{"compound": "Ag2CdS2Se2Si", "space_group": "C2, monoclinic", "method": "vdW-DF-cx", "cell volume V [Å³]": 373.0, "number of atoms in the cell": 16, "volume per atom [Å³]": 23.31}
{"compound": "BaIn2Te4", "space_group": "Cccm, orthorhombic", "method": "PET-OMAD-S (machine-learned potential)", "unit cell volume [Å³]": 1027, "number of formula units Z": 4}
{"compound": "AgAs2In3Te2", "space_group": "P-4m2, tetragonal", "method": "OFR2", "volume of the conventional unit cell [Å³]": 244.3, "number of formula units Z": 1}
{"compound": "Ni16CdGe15", "space_group": "Pm", "method": "DFT (r2SCAN)", "cell volume V [Å³]": 430.4, "number of formula units Z": 1}
{"compound": "GeSi3VW", "space_group": "Cm, monoclinic", "method": "DFT (r2SCAN)", "unit cell volume (12 atoms) [Å³]": 161.4}
{"compound": "CuBS2", "space_group": "I-42d", "method": "DFT (PBE)", "volume of the unit cell [Å³]": 229.8, "number of formula units Z": 4}
{"compound": "Ce3InSe8Tl4", "space_group": "R-3m, rhombohedral", "method": "r²SCAN+rVV10", "conventional cell volume (hexagonal axes) [Å³]": 1439, "number of atoms in the cell": 48, "volume per atom [Å³]": 29.98}
{"compound": "K2CdCr2O8·2H2O", "space_group": "P-1", "method": "DFT (r2SCAN)", "volume of the conventional unit cell [Å³]": 246.6, "number of atoms in the cell": 19, "volume per atom [Å³]": 12.98}